Computed values

1. monoclinic UO₂(H₂AsO₄)₂·H₂O in C2/c: r²SCAN+rVV10 and r²SCAN Fröhlich coupling constant α for electrons 41.1, dimensionless Fröhlich hole–phonon coupling constant 10.8, average ħω_LO 49 meV
2. CaIr2Ga2 in I4/mmm: r2SCAN unscreened Drude plasma energy 4.74 eV, unscreened plasma energy (minimum over polarisation directions) 4.41 eV, lowest-energy plasmon 14.19 eV, solar absorptance αs (opaque) 41 %, daylight transmittance of a 10 nm film 20 %, hyperbolic window width 0.00 eV